Simulation summary

Q: What does r2SCAN give for ZrFeP in No. 62?
A: The heat capacity at 50 K and constant volume is 10.8 J/(mol K), the heat capacity at 100 K and constant volume is 35.1 J/(mol K), the heat capacity at 200 K and constant volume is 59.1 J/(mol K), the heat capacity at 298 K and constant volume is 66.9 J/(mol K), the heat capacity at 600 K and constant volume is 72.6 J/(mol K) and the heat capacity at 1000 K and constant volume is 74.1 J/(mol K).

Task: estimate the r²SCAN+rVV10 result for RbTaCl6 in No. 15.
Answer: heat capacity at 50 K and constant volume 79.2 J/(mol K), heat capacity at 100 K and constant volume 131.2 J/(mol K), heat capacity at 200 K and constant volume 172.8 J/(mol K), heat capacity at 298 K and constant volume 186.4 J/(mol K), heat capacity at 600 K and constant volume 196.0 J/(mol K) and heat capacity at 1000 K and constant volume 198.4 J/(mol K)

Task: estimate the r2SCAN result for YPt2Si2 in P4/nmm.
Answer: heat capacity at 50 K and constant volume 39.0 J/(mol K), heat capacity at 100 K and constant volume 72.5 J/(mol K), heat capacity at 200 K and constant volume 103.5 J/(mol K), heat capacity at 298 K and constant volume 114.0 J/(mol K), heat capacity at 600 K and constant volume 122.0 J/(mol K) and heat capacity at 1000 K and constant volume 123.5 J/(mol K)

Q: What does r²SCAN+U give for CoVO4 in No. 12?
A: The heat capacity at 50 K and constant volume is 6.6 J/(mol K), the heat capacity at 100 K and constant volume is 29.4 J/(mol K), the heat capacity at 200 K and constant volume is 74.4 J/(mol K), the heat capacity at 298 K and constant volume is 102.0 J/(mol K), the heat capacity at 600 K and constant volume is 133.2 J/(mol K) and the heat capacity at 1000 K and constant volume is 143.4 J/(mol K).

Q: What does r2SCAN give for V2Fe3Ge2 in No. 160?
A: The heat capacity at 50 K and constant volume is 16.1 J/(mol K), the heat capacity at 100 K and constant volume is 71.4 J/(mol K), the heat capacity at 200 K and constant volume is 134.4 J/(mol K), the heat capacity at 298 K and constant volume is 154.7 J/(mol K), the heat capacity at 600 K and constant volume is 169.4 J/(mol K) and the heat capacity at 1000 K and constant volume is 172.9 J/(mol K).

Task: estimate the r²SCAN+U result for Ba3CoTa2O9 in P-3m1.
Answer: heat capacity at 50 K and constant volume 64 J/(mol K), heat capacity at 100 K and constant volume 154 J/(mol K), heat capacity at 200 K and constant volume 258 J/(mol K), heat capacity at 298 K and constant volume 306 J/(mol K), heat capacity at 600 K and constant volume 352 J/(mol K) and heat capacity at 1000 K and constant volume 366 J/(mol K)

Task: estimate the r2SCAN result for Zr3Fe2Si3 in No. 63.
Answer: heat capacity at 50 K and constant volume 28.8 J/(mol K), heat capacity at 100 K and constant volume 91.2 J/(mol K), heat capacity at 200 K and constant volume 155.2 J/(mol K), heat capacity at 298 K and constant volume 176.8 J/(mol K), heat capacity at 600 K and constant volume 193.6 J/(mol K) and heat capacity at 1000 K and constant volume 197.6 J/(mol K)

Task: estimate the r²SCAN+rVV10 result for Cs3Bi2 in No. 15.
Answer: heat capacity at 50 K and constant volume 103.5 J/(mol K), heat capacity at 100 K and constant volume 118.5 J/(mol K), heat capacity at 200 K and constant volume 123.0 J/(mol K), heat capacity at 298 K and constant volume 124.0 J/(mol K), heat capacity at 600 K and constant volume 124.5 J/(mol K) and heat capacity at 1000 K and constant volume 124.5 J/(mol K)

Q: What does r2SCAN give for PbNiIO6 in P312?
A: The heat capacity at 50 K and constant volume is 35.1 J/(mol K), the heat capacity at 100 K and constant volume is 72.9 J/(mol K), the heat capacity at 200 K and constant volume is 134.1 J/(mol K), the heat capacity at 298 K and constant volume is 170.1 J/(mol K), the heat capacity at 600 K and constant volume is 207.9 J/(mol K) and the heat capacity at 1000 K and constant volume is 217.8 J/(mol K).

Task: estimate the r2SCAN result for CsAuF6 in No. 148.
Answer: heat capacity at 50 K and constant volume 64.0 J/(mol K), heat capacity at 100 K and constant volume 101.6 J/(mol K), heat capacity at 200 K and constant volume 144.8 J/(mol K), heat capacity at 298 K and constant volume 166.4 J/(mol K), heat capacity at 600 K and constant volume 189.6 J/(mol K) and heat capacity at 1000 K and constant volume 196.0 J/(mol K)

Q: What does r²SCAN+U give for BiFeIn2O6 in No. 146?
A: The heat capacity at 50 K and constant volume is 37 J/(mol K), the heat capacity at 100 K and constant volume is 94 J/(mol K), the heat capacity at 200 K and constant volume is 170 J/(mol K), the heat capacity at 298 K and constant volume is 205 J/(mol K), the heat capacity at 600 K and constant volume is 237 J/(mol K) and the heat capacity at 1000 K and constant volume is 245 J/(mol K).

Task: estimate the r2SCAN result for TlBa2NbO6 in No. 87.
Answer: heat capacity at 50 K and constant volume 58 J/(mol K), heat capacity at 100 K and constant volume 119 J/(mol K), heat capacity at 200 K and constant volume 183 J/(mol K), heat capacity at 298 K and constant volume 211 J/(mol K), heat capacity at 600 K and constant volume 238 J/(mol K) and heat capacity at 1000 K and constant volume 245 J/(mol K)